[PET-OMat-S (machine-learned potential)] Ga5AlSb6 (#8): volume of the unit cell = 722.0 Å³, number of atoms in the cell = 24